First-principles data

Crystal & Symmetry & System & Method & Remark & Result \\
\hline
Pr$_3$Mn$_2$Sb$_3$O$_{14}$ & R$\bar{3}$m & - & r²SCAN+U and HSE06 & has imaginary modes & high-frequency dielectric constant ε$_∞$ 3.96; refractive index 1.99; birefringence magnitude 0.004; electronic zero-frequency reflectivity R(0) 0.110; α$_{el}$ 34.5 Å³ per formula unit; highest LO frequency of the IR-active modes 729 cm⁻¹ \\
Ti2CrRu & P4/mmm & - & DFT-r2SCAN & - & imaginary part of the interband dielectric function at 0.5 eV 26; imaginary part of the interband dielectric function at 0.75 eV 16; imaginary part of the interband dielectric function at 1 eV 12; imaginary part of the interband dielectric function at 1.25 eV 18; imaginary part of the interband dielectric function at 1.5 eV 25; imaginary part of the interband dielectric function at 2 eV 30 \\
(101)-oriented Hf$_2$Pd$_2$InSb surface & I$\bar{4}$2d & half a layer of Pd termination above HfSb, from the bulk band edges & DFT-HSE06 & - & VBM depth below vacuum 4.18 eV \\
Pb6STe5 & P-1 & neutral S-on-Te antisite (site 3 of 3), 24-atom cell, from the pure elements & SCAN+rVV10 & doubtful: it includes the strain energy of another functional's geometry & formation energy -0.30 eV \\